DFT results

| Compound | Space group | Case | Functional | Remark | Surface formation energy [J/m²] |
|---|---|---|---|---|---|
| Au5Cu | P-62m | (10-10) surface, 12.7 Å film | WC | doubtful: it includes the strain energy of another functional's geometry | 1.19 |
| (121)-oriented orthorhombic ZrTaOs surface | Imma, #74 | - | r²SCAN | - | 2.72 |
| (101)-oriented tetragonal Sc$_4$GaGe$_3$O$_4$ surface | P-42m, #111 | - | r²SCAN | - | 1.12 |
| (20-1)-oriented monoclinic Ca$_5$Sm$_2$Rh surface | C2/m, #12 | - | r²SCAN | - | 0.57 |
| Zr8Re | C2/m | (11-1) surface | r²SCAN | - | 1.69 |
| (11-1)-oriented monoclinic BeAs$_2$ surface | C2/c, #15 | - | r²SCAN | - | 0.71 |
| (110)-oriented cubic Tl$_3$TaS$_4$ surface | I-43m, #217 | - | r²SCAN | - | 0.13 |
| La2MgGeO6 | R-3 | (10-14) surface | r²SCAN | - | 1.22 |
| (100)-oriented tetragonal BaMgAg surface | I4/mmm, #139 | film 11.8 angstroms in thickness | PET-OMAD-S (machine-learned potential) | - | 0.51 |
| ZnInPS | R3m | (11-20) surface, ending in ZnInPS over ZnInPS | r²SCAN | - | 0.54 |
| (110)-oriented tetragonal Rh$_5$Pd surface | P4/mmm, #123 | film 7.6 angstroms in thickness | r²SCAN | - | 2.50 |
| ZnPt(CN)4 | P42/mcm | (102) surface, ending in N (out of CN) over C (out of CN) and CN | r²SCAN | - | 0.36 |
| (100)-oriented orthorhombic Ba$_3$B$_2$N$_4$ surface | P2$_1$2$_1$2$_1$, #19 | - | r2SCAN+rVV10 | - | 0.85 |
| Y2Rh2In | Immm | (001) surface, ending in Y over Rh2In | r²SCAN | - | 1.29 |
| (110)-oriented tetragonal Y$_2$SbTe surface | P4/mmm, #123 | film 9.2 angstroms in thickness | PBEsol | - | 0.55 |
| (107)-oriented tetragonal Cs$_3$NaMgSe$_2$I$_2$ surface | I-4m2, #119 | - | r2SCAN+rVV10 | - | 0.28 |
| CeRuRh | Imma | (123) surface | r²SCAN | - | 1.43 |
| (001)-oriented tetragonal Ag$_4$TeO$_5$ surface | I4/m, #87 | - | r²SCAN | - | 0.74 |
| Ta2AuAl3 | P63/mmc | (11-20) surface | r²SCAN | - | 1.96 |
| Pd6SnSb2 | P-62m | (10-10) surface, 19.3 Å film | r2SCAN+SOC | - | 1.02 |
| AuHg2 | I4/mcm | (110) surface | r²SCAN | perhaps lowered by a distortion | 0.39 |
| (10-10)-oriented hexagonal EuHgPb surface | P6$_3$mc, #186 | film 8.6 angstroms in thickness | PET-OMat-S (machine-learned potential) | - | 0.63 |
| (100)-oriented triclinic PdSe$_2$I$_6$ surface | P-1, #2 | - | r2SCAN+rVV10 | - | 0.15 |
| (103)-oriented monoclinic Si$_2$SeS surface | P2$_1$/m, #11 | - | r2SCAN+rVV10 | - | 0.53 |